compound	theory	result
I-42d CuPN₂(100) with a P6₃/mmc Cd(0001) overlayer	r²SCAN+rVV10	shortest nearest-neighbor distance across the interface 2.25 Å; interface dipole -1.40 eV
I4/mcm KInTe₂(100) with a P6/mmm LaGa₂(0001) overlayer	r²SCAN+rVV10	shortest nearest-neighbor distance across the interface 3.14 Å; interface dipole -0.669 eV
Pnma GeS(100) with an I4/mmm MoSi₂(001) overlayer	r²SCAN+rVV10	shortest nearest-neighbor distance across the interface 2.23 Å; interface dipole 0.51 eV
R-3m YOF(0001) with a Pnma NiGe(101) overlayer	r²SCAN+rVV10	shortest nearest-neighbor distance across the interface 2.37 Å; interface dipole 0.53 eV
Fm-3m KBr(100) with a Pm-3m LaSn₃(100) overlayer	r²SCAN+rVV10	shortest nearest-neighbor distance across the interface 3.27 Å; interface dipole 1.44 eV
F-43m InP(110) with a P-31m Ta₂N(11-2-1) overlayer	r²SCAN+rVV10	shortest nearest-neighbor distance across the interface 2.52 Å; interface dipole -0.211 eV
Pbcn Rh2S3(001) on Ia-3d Y3Al5O12(110)	r²SCAN+rVV10	shortest nearest-neighbor distance across the interface 1.58 Å
P2₁/c Ca₃WO₆(10-1) with a P6₃/mmc Hf(10-11) overlayer	r²SCAN+rVV10	shortest nearest-neighbor distance across the interface 2.06 Å; interface dipole 1.22 eV
Fd-3m Ge(100) with a R-3m NaLuS₂(10-14) overlayer	r²SCAN+rVV10	shortest nearest-neighbor distance across the interface 2.45 Å; interface dipole -1.44 eV
C2/m As₂Te₃(201) with an I4/m Nb₂₁S₈(110) overlayer	r²SCAN+rVV10	shortest nearest-neighbor distance across the interface 2.53 Å; interface dipole -1.12 eV
Ia-3 Ho₂O₃(110) with a P4/mmm CoPt(100) overlayer	r²SCAN+rVV10	shortest nearest-neighbor distance across the interface 1.89 Å; interface dipole 2.26 eV
P-3m1 SnSe₂(0001) with a R-3m B(10-11) overlayer	r²SCAN+rVV10	shortest nearest-neighbor distance across the interface 2.02 Å
Fm-3m NaI(100) with a Pm-3m NdCd(110) overlayer	r²SCAN+rVV10	shortest nearest-neighbor distance across the interface 3.27 Å; interface dipole 0.93 eV
P63/mmc Sm(0001) on Fm-3m CaS(100)	r²SCAN+rVV10	shortest nearest-neighbor distance across the interface 2.86 Å; interface dipole 1.15 eV
Pnma MoO₃(100) with a Pm-3m ScPd₃(110) overlayer	r²SCAN+rVV10	shortest nearest-neighbor distance across the interface 2.06 Å; interface dipole -2.86 eV
Fm-3m MgO(100) with a Pm-3m RuAl(100) overlayer, fit 2	r²SCAN+rVV10	shortest nearest-neighbor distance across the interface 2.30 Å; interface dipole 1.74 eV
I4₁md TaP(001) with a Fm-3m HfC(100) overlayer	r²SCAN+rVV10	shortest nearest-neighbor distance across the interface 2.13 Å; interfacial contact potential -0.360 eV
R-3m NaTmS₂(10-14) with an I4/mmm Gd₂BiO₂(001) overlayer	r²SCAN+rVV10	shortest nearest-neighbor distance across the interface 2.82 Å; interface dipole 1.09 eV
F-43m NdPdBi(110) with a Pm-3m ThRh₃(110) overlayer	r²SCAN+rVV10	shortest nearest-neighbor distance across the interface 2.67 Å; interface dipole 0.670 eV
R-3c Ga₂O₃(10-11) with a P6/mmm ScB₂(10-11) overlayer, fit 3	r²SCAN+rVV10	shortest nearest-neighbor distance across the interface 1.48 Å; interface dipole -0.596 eV
P6₃mc CdS(11-20) with a Fm-3m TaN(100) overlayer	r²SCAN+rVV10	shortest nearest-neighbor distance across the interface 2.56 Å; interface dipole -1.52 eV
Pm-3m RbCaF₃(110) with a Fm-3m Rh₂P(110) overlayer	r²SCAN+rVV10	shortest nearest-neighbor distance across the interface 2.27 Å; interface dipole 0.786 eV
Pnma SrTa₂O₆(100) with an I4₁/amd Sn(100) overlayer	r²SCAN+rVV10	shortest nearest-neighbor distance across the interface 2.18 Å; interface dipole 0.93 eV
Cmce BaSiN₂(010) with an I4₁/amd Sn(100) overlayer	r²SCAN+rVV10	shortest nearest-neighbor distance across the interface 3.61 Å; interface dipole 2.18 eV